crystal  space group  case  theory  remark  result
CaNiO₉P₂Sn  #62  -  r2SCAN+U  -  stiffness coefficient c44 28.3 GPa; stiffness coefficient c55 43.2 GPa; stiffness coefficient c66 57.3 GPa
Cu2Ga2TeSe3  C2  temperature: 900, bands: hse06, carriers: holes, doping: 19  strained cells' stresses (r2SCAN)  -  longitudinal modulus used as AMSET input 106 GPa
Ca₂CuHfSe₅  #36  -  r²SCAN  -  Ca 3d partial density of states at the Fermi level per eV per Ca atom 0.038; Cu 3d partial density of states at the Fermi level per eV per Cu atom 0.62; Hf 5d partial density of states at the Fermi level per eV per Hf atom 0.15; Se 4p partial density of states at the Fermi level per eV per Se atom 0.43
C₁₄H₂₂N₈O₁₂  #2  -  r2SCAN+rVV10  -  calculated energy band gap 2.81 eV
Sb2Te2Se on MoSi2N4  -  -  r2SCAN+rVV10 with HSE06 band edges  this method failed a lab check: barrier for holes  VBO (MoSi₂N₄ relative to Sb₂Te₂Se) -0.816 eV
AsB₃Bi₃In  #38  -  GGA-PBEsol  -  lowest Γ-point phonon frequency excluding acoustic modes (imaginary reported as negative) 42.28 cm-1
manganese dibromide  #166  -  r2SCAN+U+rVV10  -  stiffness coefficient c11 60.2 GPa; stiffness coefficient c12 18.9 GPa; stiffness coefficient c13 9.1 GPa; stiffness coefficient c33 25.8 GPa; stiffness coefficient c44 6.1 GPa; stiffness coefficient c14 -1.6 GPa
PtSe₄Ta  #10  P = 1 GPa  r²SCAN  -  calculated energy band gap 0.00 eV
KNaTeO₃·3H₂O  #159  -  r²SCAN  -  peak electromechanical coupling k² of the shear thickness mode 3.7 %; maximum effective transverse piezoelectric coefficient e31,f 0.17 C/m²; maximum piezoelectric energy-harvesting figure of merit (FOM) 0.59 GPa
Cs6OTe2  P-3m1  at 0.5 GPa  mTASK  -  calculated Eg^dir 4.674 eV
In₇La  #225  -  r²SCAN  -  volume per atom 27.1 Å³/atom
Mo₂V₃  #139  -  PET-OMAD-S (machine-learned potential)  -  heat of formation -0.11 eV atom⁻¹
As₂Ga₂Ge  #160  -  HSE  -  calculated energy band gap 1.15 eV
Ibam SiSe2(010) on P4/nmm AgLaOS(001), fit 2  -  -  r2SCAN+rVV10  -  work of interfacial separation 0.551 J/m²; shortest interatomic distance across the interface 2.68 Å; dipole-induced potential shift at the interface -0.494 eV
Fe₃Ta₂Zr  #123  ferromagnetic configuration  GGA-PBEsol  -  electronic density of states near the Fermi level (within about 0.4 eV) 0.812 states/eV per atom; spin polarization P close to the Fermi level 45.19 %; max. atomic spin moment ms 0.888 Bohr magnetons
NaPrTe₂  #227  -  r2SCAN+rVV10  -  modulus of elasticity in shear 20.2 GPa; E 50.2 GPa; Poisson coefficient 0.24; density 5.22 g cm⁻³; bulk modulus −V(∂P/∂V) 32.6 GPa; universal anisotropy index A^U 0.29